Simulation summary

Crystal & Space group & Case & Method & Remark & Result \\
\hline
ordered Hf0.5Zr0.5Se0.5S2.5 & Pm, #6 & electron transport & HSE06 + spin-orbit coupling & - & Seebeck coefficient at 300 K (doping 1e+18 per cm³) -527 μV/K; Seebeck coefficient at 300 K (doping 1e+19 per cm³) -331 μV/K; Seebeck coefficient at 300 K (doping 1e+20 per cm³) -154 μV/K; Seebeck coefficient at 300 K (doping 1e+21 per cm³) -49 μV/K \\
Ba3InB9O18 & P63/m, #176 & holes in the valence band & r2SCAN + spin-orbit coupling & - & Seebeck coefficient at 300 K (doping 1e+18 per cm³) 706 μV/K; Seebeck coefficient at 300 K (doping 1e+19 per cm³) 508 μV/K; Seebeck coefficient at 300 K (doping 1e+20 per cm³) 310 μV/K; Seebeck coefficient at 300 K (doping 1e+21 per cm³) 113 μV/K \\
BaZn3V2O8(OH)2 & R-3m, #166 & holes in the valence band & HSE06 + spin-orbit coupling & - & Seebeck coefficient at 300 K (doping 1e+18 per cm³) 684 μV/K; Seebeck coefficient at 300 K (doping 1e+19 per cm³) 486 μV/K; Seebeck coefficient at 300 K (doping 1e+20 per cm³) 291 μV/K; Seebeck coefficient at 300 K (doping 1e+21 per cm³) 117 μV/K \\
CaSnSeS & Pmm2 & electrons & r2SCAN + spin-orbit coupling & The undoped crystal's own electrons and holes change the coefficient by 10 μV/K or more up to 10¹⁸ per cm³ at 300 K, up to 10¹⁹ at 600 K and up to 10¹⁹ at 900 K, and the second set's often at heavier doping and lower temperature too. Those values, of which some even have their sign reversed, hang on the gap, and on giving electrons and holes the same relaxation time. r2SCAN usually makes a gap too narrow. HSE06 gives these bands a gap of 0.13 eV & Seebeck coefficient at 300 K (doping 1e+18 per cm³) -84 μV/K; Seebeck coefficient at 300 K (doping 1e+19 per cm³) -94 μV/K; Seebeck coefficient at 300 K (doping 1e+20 per cm³) -55 μV/K \\
Ag2MgSiSe4 & I-42m, #121 & holes in the valence band & r2SCAN + spin-orbit coupling & - & Seebeck coefficient at 300 K (doping 1e+18 per cm³) 616 μV/K; Seebeck coefficient at 300 K (doping 1e+19 per cm³) 419 μV/K; Seebeck coefficient at 300 K (doping 1e+20 per cm³) 228 μV/K; Seebeck coefficient at 300 K (doping 1e+21 per cm³) 75 μV/K \\
TeSe5 & C2, #5 & electron transport & r2SCAN + spin-orbit coupling & The undoped crystal's own electrons and holes change the coefficient by 10 μV/K or more up to 10¹⁸ per cm³ at 900 K, and the second set's often at heavier doping and lower temperature too. Those values hang on the gap, and on giving electrons and holes the same relaxation time. r2SCAN usually makes a gap too narrow. HSE06 gives these bands a gap of 1.30 eV & Seebeck coefficient at 300 K (doping 1e+18 per cm³) -350 μV/K; Seebeck coefficient at 300 K (doping 1e+19 per cm³) -168 μV/K; Seebeck coefficient at 300 K (doping 1e+20 per cm³) -65 μV/K; Seebeck coefficient at 300 K (doping 1e+21 per cm³) -48 μV/K \\
AgCuIn2Se4 & I-42m & electrons & HSE06 + spin-orbit coupling & - & Seebeck coefficient at 300 K (doping 1e+18 per cm³) -181 μV/K; Seebeck coefficient at 300 K (doping 1e+19 per cm³) -60 μV/K \\
Ca5SnTe6 & C2/m, #12 & electron transport & HSE06 + spin-orbit coupling & - & Seebeck coefficient at 300 K (doping 1e+18 per cm³) -484 μV/K; Seebeck coefficient at 300 K (doping 1e+19 per cm³) -289 μV/K; Seebeck coefficient at 300 K (doping 1e+20 per cm³) -116 μV/K; Seebeck coefficient at 300 K (doping 1e+21 per cm³) -25 μV/K \\
WO2(SeO3) & Cc, #9 & holes in the valence band & HSE06 + spin-orbit coupling & - & Seebeck coefficient at 300 K (doping 1e+18 per cm³) 631 μV/K; Seebeck coefficient at 300 K (doping 1e+19 per cm³) 433 μV/K; Seebeck coefficient at 300 K (doping 1e+20 per cm³) 239 μV/K; Seebeck coefficient at 300 K (doping 1e+21 per cm³) 72 μV/K \\
MgHg2Se3 & Imm2, #44 & electron transport & r2SCAN + spin-orbit coupling & The undoped crystal's own electrons and holes change the coefficient by 10 μV/K or more up to 10¹⁸ per cm³ at 900 K, and the second set's often at heavier doping and lower temperature too. Those values hang on the gap, and on giving electrons and holes the same relaxation time. r2SCAN usually makes a gap too narrow. HSE06 gives these bands a gap of 0.88 eV & Seebeck coefficient at 300 K (doping 1e+18 per cm³) -166 μV/K; Seebeck coefficient at 300 K (doping 1e+19 per cm³) -55 μV/K \\
BiTeSe & C2/m, #12 & holes in the valence band & r2SCAN + spin-orbit coupling & The undoped crystal's own electrons and holes change the coefficient by 10 μV/K or more up to 10¹⁹ per cm³ at 300 K, up to 10²⁰ at 600 K and up to 10²⁰ at 900 K, and the second set's often at heavier doping and lower temperature too. Those values, of which some even have their sign reversed, hang on the gap, and on giving electrons and holes the same relaxation time. r2SCAN usually makes a gap too narrow. HSE06 gives these bands a gap of 0.04 eV & Seebeck coefficient at 300 K (doping 1e+18 per cm³) 135 μV/K; Seebeck coefficient at 300 K (doping 1e+19 per cm³) 250 μV/K; Seebeck coefficient at 300 K (doping 1e+20 per cm³) 152 μV/K; Seebeck coefficient at 300 K (doping 1e+21 per cm³) 54 μV/K \\
Zr3Pt4Sb4 & I-42m, #121 & electron transport & HSE06 + spin-orbit coupling & - & Seebeck coefficient at 300 K (doping 1e+18 per cm³) -448 μV/K; Seebeck coefficient at 300 K (doping 1e+19 per cm³) -257 μV/K; Seebeck coefficient at 300 K (doping 1e+20 per cm³) -122 μV/K; Seebeck coefficient at 300 K (doping 1e+21 per cm³) -58 μV/K \\
YCuMgSe3 & P21/m, #11 & electron transport & r2SCAN + spin-orbit coupling & The undoped crystal's own electrons and holes change the coefficient by 10 μV/K or more up to 10¹⁸ per cm³ at 900 K, and the second set's often at heavier doping and lower temperature too. Those values hang on the gap, and on giving electrons and holes the same relaxation time. r2SCAN usually makes a gap too narrow & Seebeck coefficient at 300 K (doping 1e+18 per cm³) -408 μV/K; Seebeck coefficient at 300 K (doping 1e+19 per cm³) -217 μV/K; Seebeck coefficient at 300 K (doping 1e+20 per cm³) -71 μV/K \\
pyrochlore La2Ti2O7 & Fd-3m & holes & HSE06 + spin-orbit coupling & - & Seebeck coefficient at 300 K (doping 1e+18 per cm³) 607 μV/K; Seebeck coefficient at 300 K (doping 1e+19 per cm³) 412 μV/K; Seebeck coefficient at 300 K (doping 1e+20 per cm³) 242 μV/K; Seebeck coefficient at 300 K (doping 1e+21 per cm³) 128 μV/K \\
cubic Hf3N4 & I-43d, #220 & holes in the valence band & r2SCAN + spin-orbit coupling & - & Seebeck coefficient at 300 K (doping 1e+18 per cm³) 514 μV/K; Seebeck coefficient at 300 K (doping 1e+19 per cm³) 318 μV/K; Seebeck coefficient at 300 K (doping 1e+20 per cm³) 139 μV/K; Seebeck coefficient at 300 K (doping 1e+21 per cm³) 48 μV/K \\
ScIrGe & Pnma, #62 & holes in the valence band & HSE06 + spin-orbit coupling & - & Seebeck coefficient at 300 K (doping 1e+18 per cm³) 17 μV/K; Seebeck coefficient at 300 K (doping 1e+19 per cm³) 19 μV/K; Seebeck coefficient at 300 K (doping 1e+20 per cm³) 40 μV/K; Seebeck coefficient at 300 K (doping 1e+21 per cm³) 38 μV/K \\